- Sr2YCu2CrO8 [P4/mmm]: r2SCAN+U unit cell volume (Z = 1) 163.2 Å³